Calculated properties

r2SCAN+rVV10 run on CsCuScCl5 (C2/c) finished: hole mass (along b) = 4.6 m_e, hole mass (at 10° from a) = 7.2 m_e, hole mass (at 10° from the normal to the ab plane) = 18 m_e
r2SCAN+D4 run on Ga2Al2PBi3 (Amm2) finished: density of states within about 0.2 eV of the Fermi level = 0.064 states/eV per atom